Compound & Method & Remark & Result \\
\hline
Ru2Si(001)/RuSi(110) interface & r2SCAN+rVV10 & this method failed a lab check: work of separation & ideal work of separation (W_sep) 4.44 J m-2 \\
Fd-3m Pd13Te3(111) on P63mc BeO(10-10) & r2SCAN+rVV10 & this method failed a lab check: work of separation & ideal work of separation (W_sep) 0.94 J m-2 \\
Cu2HgSiS4(110)/ZnRh2O4(111) interface & r2SCAN+rVV10 & - & ideal work of separation (W_sep) 1.26 J m-2; minimum atom–atom distance between film and substrate 2.00 Å; interface dipole Δ 0.77 eV \\
R-3m Y2C(0001) on Fm-3m TiN(100) & r2SCAN+rVV10 & - & ideal work of separation (W_sep) 1.98 J m-2; minimum atom–atom distance between film and substrate 2.46 Å; contact potential difference (CPD) 1.29 eV \\
Sr2ZnN2(001)/MgSe(100) interface & r2SCAN+rVV10 & - & ideal work of separation (W_sep) 1.09 J m-2; minimum atom–atom distance between film and substrate 2.35 Å; interface dipole Δ -3.93 eV \\
SrSi6N8(010)/monoclinic HfZrO4(001) [ferroelectric hafnia (100)] interface & r2SCAN+rVV10 & - & ideal work of separation (W_sep) 2.47 J m-2; minimum atom–atom distance between film and substrate 1.66 Å; interface dipole Δ 1.22 eV \\
Cr3C2(001)/ScGe2(010) interface & r2SCAN+rVV10 & - & ideal work of separation (W_sep) 4.23 J m-2; minimum atom–atom distance between film and substrate 2.47 Å; contact potential difference (CPD) -0.26 eV \\
Na(110) bonded to Ti-ended Ti5Si3(10−11) & r2SCAN+rVV10 & - & separation work 1.15 J m-2; W_adh (upper limit 2 × metal surface energy) 0.53 J m-2; contact angle 0 °; metal–substrate distance 2.17 Å \\
Pd(100)/Cu2CdSnTe4(001) interface & r2SCAN+rVV10 & this method failed a lab check: work of separation & ideal work of separation (W_sep) 2.27 J m-2 \\
Ti2AlN(0001)/CaMg2N2(0001) interface & r2SCAN+rVV10 & this method failed a lab check: work of separation & ideal work of separation (W_sep) 2.32 J m-2 \\
Bi(0001) on MoN-ended MoN(11−20) (δ-MoN structure) & r2SCAN+rVV10 & - & separation work 1.18 J m-2; contact angle 0 °; metal–substrate distance 2.44 Å \\
TiSi2(010) [Cmcm]/Sb2Te3(0001) interface & r2SCAN+rVV10 & this method failed a lab check: work of separation & ideal work of separation (W_sep) 1.20 J m-2 \\
Ru5Si3(110)/InGaSb2(100) [zincblende (110)] interface & r2SCAN+rVV10 & this method failed a lab check: work of separation & ideal work of separation (W_sep) 2.54 J m-2 \\
LaSe(100)/Ba2ZrO4(001) interface, coincidence cell 2 & r2SCAN+rVV10 & this method failed a lab check: work of separation & ideal work of separation (W_sep) 0.558 J m-2 \\
YCu5(10-10)/WP2(010) interface & r2SCAN+rVV10 & - & ideal work of separation (W_sep) 2.83 J m-2; minimum atom–atom distance between film and substrate 2.10 Å; contact potential difference (CPD) -1.64 eV \\
InSb(110)/cubic ZnS(110) interface & r2SCAN+rVV10 & - & ideal work of separation (W_sep) 0.25 J m-2; minimum atom–atom distance between film and substrate 2.57 Å; interface dipole Δ -0.25 eV \\
Ti6O(0001)/tetragonal HfO2(001) interface & r2SCAN+rVV10 & this method failed a lab check: work of separation & ideal work of separation (W_sep) 3.22 J m-2 \\
IrSi(010)/V2AlC(10-10) interface & r2SCAN+rVV10 & - & ideal work of separation (W_sep) 2.44 J m-2; minimum atom–atom distance between film and substrate 1.97 Å; contact potential difference (CPD) 0.692 eV \\
Er(0001)/Ni3Se2(10-11) interface & r2SCAN+rVV10 & - & ideal work of separation (W_sep) 3.05 J m-2; minimum atom–atom distance between film and substrate 2.63 Å; contact potential difference (CPD) -1.15 eV \\
PbClF(001)/BaSnO3(100) interface & r2SCAN+rVV10 & - & ideal work of separation (W_sep) 0.681 J m-2; minimum atom–atom distance between film and substrate 2.64 Å; interface dipole Δ -0.326 eV \\
Pm-3m LaPd3(110) on Pm-3m FeRh(110) & r2SCAN+rVV10 & - & ideal work of separation (W_sep) 3.60 J m-2; minimum atom–atom distance between film and substrate 2.47 Å; contact potential difference (CPD) -0.65 eV \\
RuO2(110)/AlNbO4(110) interface & r2SCAN+rVV10 & this method failed a lab check: work of separation & ideal work of separation (W_sep) 1.22 J m-2 \\
tetragonal ZrO2(100)/c-BN(110) interface & r2SCAN+rVV10 & - & ideal work of separation (W_sep) 2.44 J m-2; minimum atom–atom distance between film and substrate 1.53 Å; interface dipole Δ -2.71 eV \\
Pt(001) bonded to polar orthorhombic hafnia-structured ZrO2(110) & r2SCAN+rVV10 & this method failed a lab check: a work of adhesion's change between two substrates & separation work 1.68 J m-2; W_adh (upper limit 2 × metal surface energy) 1.68 J m-2; contact angle 109 ° \\
I4/mcm Hf2Ge(101) on Pnnm NiSb2(010) & r2SCAN+rVV10 & - & ideal work of separation (W_sep) 2.02 J m-2; minimum atom–atom distance between film and substrate 2.78 Å; contact potential difference (CPD) -1.09 eV \\
Ir(001) on TiO2(101) (anatase structure) & r2SCAN+rVV10 & this method failed a lab check: a work of adhesion's change between two substrates & separation work 1.39 J m-2; W_adh (upper limit 2 × metal surface energy) 1.39 J m-2; contact angle 128 ° \\
MgTe(10-10)/Bi2Te3(0001) interface & r2SCAN+rVV10 & - & ideal work of separation (W_sep) 0.31 J m-2; minimum atom–atom distance between film and substrate 3.03 Å; interface dipole Δ 0.69 eV \\
CaAgP(10-10)/Ge(111) interface & r2SCAN+rVV10 & - & ideal work of separation (W_sep) 2.22 J m-2; minimum atom–atom distance between film and substrate 2.36 Å; interface dipole Δ -1.37 eV \\
ZnGeP2(100)/InGa3N4(010) [wurtzite (11-20)] interface & r2SCAN+rVV10 & - & ideal work of separation (W_sep) 1.56 J m-2; minimum atom–atom distance between film and substrate 1.86 Å; interface dipole Δ -0.63 eV \\
Rh(111)/Rb2TeCl6(111) interface & r2SCAN+rVV10 & this method failed a lab check: work of separation & ideal work of separation (W_sep) 0.829 J m-2 \\
Pnma Ba3GeO(010) on P63mc ZnO(11-20) & r2SCAN+rVV10 & - & ideal work of separation (W_sep) 1.27 J m-2; minimum atom–atom distance between film and substrate 1.93 Å \\
Ni(111) bonded to CeO2(111) & r2SCAN+rVV10 & this method failed a lab check: a work of adhesion's change between two substrates & separation work 1.86 J m-2; W_adh (upper limit 2 × metal surface energy) 1.86 J m-2; contact angle 104 ° \\